First-principles data

| Compound | Space group | System | Method | Remark | Result |
|---|---|---|---|---|---|
| SrMgCdCl₆ | P-31c | - | r²SCAN+rVV10 | - | ΔE(VB1–VB2) 0.00 eV |
| KNa₂GaI₄ | P2/m | - | r²SCAN+rVV10 | - | K 3p orbital occupancy per atom 6.0; mean energy of the filled potassium 3p states measured from the valence band edge -13.11 eV; Ga 4s orbital occupancy per atom 2.0; mean energy of the filled gallium 4s states measured from the valence band edge -3.30 eV; Ga 4p orbital occupancy per atom 1.0; I 5p orbital occupancy per atom 5.6 |
| Ta₆W₅Al | Immm | - | GGA-PBEsol | - | volume 17 Å³ per atom |
| TiSi₂/Si (111) contact, with Te segregated at the interface | - | - | r2SCAN meta-GGA | - | interfacial energy per unit area (γ_int) 1.36 J m-2 |
| Ca₂LaTaN₄ | Pmn2₁ | negative charge carriers (e⁻) | HSE06 + SOC | - | 600 K Seebeck coefficient when doped to 1e+18 carriers per cubic centimeter -602 μV/K; 600 K Seebeck coefficient when doped to 1e+19 carriers per cubic centimeter -405 μV/K; 600 K Seebeck coefficient when doped to 1e+20 carriers per cubic centimeter -214 μV/K; 600 K Seebeck coefficient when doped to 1e+21 carriers per cubic centimeter -82 μV/K |
| AlOF | Pnma | - | r2SCAN meta-GGA | without LO-TO splitting | maximum zone-center phonon frequency (no LO-TO splitting) 943 cm^-1 |
| NbSe₂S | P2₁/m | - | r²SCAN+rVV10 | - | average partial charge on niobium by Bader partitioning 1.76 e; average partial charge on selenium by Bader partitioning -0.40 e; average partial charge on sulfur by Bader partitioning -0.96 e |
| LaTiTa3O11 | C2 | - | r2SCAN meta-GGA | - | V_zz at the Ti nucleus 4.39 ×10²¹ V/m²; EFG asymmetry (Ti) 0.89; unsigned quadrupole coupling constant (QCC) of Ti 26.2 MHz; highest nuclear quadrupole resonance frequency of titanium 5.14 MHz |
| Na2PtZrO5 | Pnma | - | r2SCAN meta-GGA | - | volume 14 Å³ per atom |
| SrAg₂P₂ | I4/mmm | - | r2SCAN meta-GGA | - | mean ε2 over 800–2500 nm (interband only, no Drude term) 10 |
| BeS₂ | P-42₁m | - | HSE06, of the electrons alone, at long wavelengths | - | birefringence Δn 0.353; RI 1.947 |
| YBiHf₂O₇ | Cc | - | r2SCAN meta-GGA | - | volume 14 Å³ per atom |
| VRh₄Zn₃ | R-3m | - | r2SCAN meta-GGA | - | unscreened free-electron (Drude) plasma energy 3.17 eV; smallest principal value of unscreened ħω_p 2.58 eV; lowest bulk plasmon energy 14.31 eV; absorptance averaged over the solar spectrum in the opaque limit 39 %; light transmittance τ_v of a 10 nm layer 11 %; hyperbolic bandwidth 0.00 eV |
| ScZrSnC | P-3m1 | - | r2SCAN meta-GGA | - | ε″ (interband, 0.5 eV) 30; ε″ (interband, 0.75 eV) 25; ε″ (interband, 1 eV) 21; ε″ (interband, 1.25 eV) 18; ε″ (interband, 1.5 eV) 20; ε″ (interband, 2 eV) 19 |
| Ba₂Sr₂Au₃ | I2₁3 | - | r2SCAN meta-GGA | - | lightness in the CIE L*a*b* color space 87; CIELAB red-green coordinate a* -3; CIELAB yellow-blue coordinate b* 9; CIELAB chroma C* 9 |
| Ba3Si6O9N4 | P3 | electrons | r²SCAN + SOC | - | largest ratio of power factor to scattering time at room temperature 2.7 ×10¹⁰ W/(m K² s); largest ratio of power factor to scattering time at 600 K 7.3 ×10¹⁰ W/(m K² s); largest ratio of power factor to scattering time at 900 K 12 ×10¹⁰ W/(m K² s) |
| SrRhPtGe₂ | P4/nmm | - | r2SCAN meta-GGA | - | average partial charge on strontium by Bader partitioning 1.42 e; average partial charge on rhodium by Bader partitioning -0.60 e; average partial charge on platinum by Bader partitioning -1.25 e; average partial charge on germanium by Bader partitioning 0.22 e |
| DyB₂C₂ | P4/mbm | - | r2SCAN meta-GGA | metallic, and in good metals electrons carry most of the heat | Pugh ratio (K/G) 1.40; compressional wave velocity 7.36 km s⁻¹; transverse wave speed c_T 4.45 km s⁻¹; average sound velocity 4.92 km s⁻¹; Debye temperature 677 K; κ_L,min 1.9 W m⁻¹ K⁻¹ |
| Li5Pd6Ge | Cmmm | - | r2SCAN meta-GGA | - | volume 13 Å³ per atom |
| CsRbK2CdAs2 | R3m | - | HSE06 hybrid DFT | - | electron effective mass 0.27 m₀ |
| rhombohedral molybdenum disulfide | - | XPS Mo 3d signal, reference: molybdenum, in space group 229 | r2SCAN meta-GGA | - | binding energy relative to the valence band maximum 228.69 eV; ΔBE 0.79 eV; initial-state CLS 0.56 eV; final-state part of the XPS binding energy shift 0.23 eV |
| V9Mo2 | C2/m | - | r2SCAN meta-GGA | - | 46 component of the elastic stiffness tensor in Voigt notation -30.1 GPa |
| CaSO4·2H2O | C2/c | - | r²SCAN+rVV10 | - | square root of the a-axis mean-square displacement of Ca at 298 K 0.090 Å; b-axis RMS displacement of Ca at 298 K 0.107 Å; rms vibrational amplitude of calcium in the c direction at 298 K 0.100 Å; square root of the a-axis mean-square displacement of H at 298 K 0.224 Å; b-axis RMS displacement of H at 298 K 0.167 Å; rms vibrational amplitude of hydrogen in the c direction at 298 K 0.177 Å |
| La₃Au₃Bi₄ | I-43d | (100) surface, top layer half a layer of La₂Au₂, then 2 Bi, from the bulk band edges | r²SCAN+rVV10 | - | surface electron affinity (EA) 3.5 eV |